First-principles data

At the hybrid DFT (HSE06) level, Al7Si16BC16N8 [P3m1] shows a total spin moment of 0.00 μB per formula unit.

According to r2SCAN+rVV10, In₂₆MoLiP₂₆ [R3m, #160] has a total spin moment of 0.00 μB per formula unit.